Simulation summary

Task: estimate the r²SCAN+rVV10 result for In2AlN3 (Cmc21).
Answer: hole effective mass in the heaviest direction 2.32 m_0, splitting between the top two valence bands at the VBM 0.01 eV, minimum VB1–VB2 splitting over states near the VBM 0.00 eV and magnitude of the exchange splitting of the valence band edge 0.00 eV